DFT results

## Y3Fe8Ni (R-3m)
r²SCAN results
formation energy relative to the convex hull: 28 meV per atom
crystal binding energy relative to isolated atoms: 4.58 eV per atom
total DOS at the Fermi energy: 0.54 per eV per atom
bare Sommerfeld coefficient: 15.2 mJ/(mol K²)
density: 6.85 g/cc